First-principles data

EuLiAs (P6_3/mmc, hexagonal) by r2SCAN meta-GGA => cell volume per atom 22 Å3/atom
AuSbI2Br2 (C2) by r2SCAN meta-GGA => cell volume per atom 40 Å3/atom
Al3Ag (P-3m1, trigonal) by AM05 => cell volume per atom 16 Å3/atom
Ni2Ca6As (P-3m1, trigonal) by r2SCAN meta-GGA => cell volume per atom 33 Å3/atom